| crystal | system | functional | paramagnetic DMFT energy gap in a low-energy model of the frontier bands [eV] | long-lived local moment along one axis from paramagnetic DMFT on the frontier bands [Bohr magnetons] |
|---|---|---|---|---|
| cubic perovskite VBaO<sub>3</sub> | u: 4.2, j: 0.5, bands: r2scan, kelvin: 600 | r2SCAN+DMFT on the frontier bands at 600 K with U = 4.2 eV and J = 0.5 eV, paramagnetic | 0.0 | 0.4 |